Task: estimate the the study of doping limits (r2SCAN+rVV10, against HSE06's band edges) result for CdSb4Te7 in P-3m1.
Answer: n-type doping limit below the conduction band minimum 0.38 eV and p-type Fermi-level pinning energy above the valence-band maximum 0.12 eV

Q: What does the study of doping limits (r2SCAN+rVV10, against HSE06's band edges) give for BaSb2B2O7 in R32?
A: The n-type doping limit below the conduction band minimum is 0.06 eV and the p-type Fermi-level pinning energy above the valence-band maximum is 1.69 eV.

Task: estimate the the study of doping limits (r2SCAN, against HSE06's band edges) result for ordered Ba0.5Sr0.5TiO3 in I4mm.
Answer: n-type doping limit below the conduction band minimum -1.10 eV, p-type Fermi-level pinning energy above the valence-band maximum 0.97 eV and lesser of the p-type doping limit above EV and the n-type doping limit below EC -1.10 eV

Task: estimate the the study of doping limits (r2SCAN, against HSE06's band edges) result for magnesium molybdenum oxide (Mg3MoO6) in R3.
Answer: n-type doping limit below the conduction band minimum 0.16 eV and p-type Fermi-level pinning energy above the valence-band maximum 1.88 eV